CoPt2Al6 (Immm) | r2SCAN meta-GGA | total spin moment per formula unit 0.00 μB
Zn2Nb2Te5 (Cm) | r2SCAN+rVV10 | total spin moment per formula unit 1.00 μB
MgInAlS4 (I-4) | r2SCAN+rVV10 | total spin moment per formula unit 0.00 μB
Li3MnFe4O8 (P1) | r2SCAN meta-GGA | total spin moment per formula unit 4.0 μB
Cs2ZnSnTe4 (I-42m) | r2SCAN meta-GGA | total spin moment per formula unit 0.00 μB
BiZnReO6 (P21212) | r2SCAN meta-GGA | total spin moment per formula unit 0.00 μB
La2RuAlO6 (P4/mmm) | rSCAN (remark: doubtful; another spin order may be lower) | total spin moment per formula unit 1.01 μB
Cr2Co5Ni (I4/mmm) | r2SCAN+rVV10 (remark: another spin order may be lower) | total spin moment per formula unit 11.08 μB
Dy3SbO3 (C2/m) | r2SCAN0 (remark: 4f moments left out) | total spin moment per formula unit 0.00 μB
CaLaPdH5 (I4mm) | r2SCAN meta-GGA | total spin moment per formula unit 0.00 μB
SrBi4Nb2O11Te (Pmc21) | r2SCAN meta-GGA | total spin moment per formula unit 0.00 μB
AgIn5Te8 (P-42m) | r2SCAN+rVV10 | total spin moment per formula unit 0.00 μB